DFT results

Calculations on Zr on Al's site in amorphous MgAl2O4 (mean over sites) with HSE (remark: this method failed its lab check; a learned potential made the glass) yield a (0/+) donor level above the valence band of 5.15 eV, a (0/+) donor level below the conduction band of 0.02 eV, a (-/0) acceptor level above the valence band of 4.45 eV, a (-/0) acceptor level below the conduction band of 0.73 eV, a (-/+) transition level above the valence band of 4.80 eV and a (-/+) transition level below the conduction band of 0.37 eV.